{"formula": "LiSrP", "sg": "P6₃/mmc, hexagonal", "xc": "r²SCAN+rVV10", "pressure coefficient of the mean refractive index [10⁻³ per GPa]": 3.64, "maximum stress-optic coefficient [per TPa]": 7.82, "maximum acousto-optic figure of merit M_2 for longitudinal waves [10⁻¹⁵ s³/kg]": 2.22, "maximum n⁷p²/(ρv) for Brillouin scattering [10⁻⁹ m² s/kg]": 141}
{"formula": "grossular garnet Ca₃Al₂Si₃O₁₂", "xc": "r²SCAN", "pressure coefficient of the mean refractive index [10⁻³ per GPa]": 0.41, "maximum stress-optic coefficient [per TPa]": 1.58, "maximum acousto-optic figure of merit M_2 for longitudinal waves [10⁻¹⁵ s³/kg]": 0.06, "maximum n⁷p²/(ρv) for Brillouin scattering [10⁻⁹ m² s/kg]": 8.6}